Calculated properties

formula, symmetry, method, unscreened plasma frequency [eV], rms Fermi velocity ⟨v_F²⟩^(1/2) [×10⁵ m/s], product of resistivity and mean free path [×10⁻¹⁶ Ω m²], plasma frequency along the direction where it is lowest [eV], maximum Drude plasma frequency [eV], resistivity–mean free path product along the best axis [×10⁻¹⁶ Ω m²]
Hf2VPtN, P4/mmm, DFT-r2SCAN, 2.98, 5.80, 36.0, 1.29, 3.54, 26.5
monoclinic CaPdZn11, C2/m, DFT-r2SCAN, 5.56, 7.38, 12.6, 5.11, 6.17, 10.8
tetragonal Y5CuTe4, I4/m, r2SCAN+rVV10, 1.77, 3.24, 53.4, 1.56, 1.87, 50.5
La2Pd3AuAs4, P-4m2, DFT-r2SCAN, 3.43, 5.04, 22.9, 2.53, 3.80, 18.9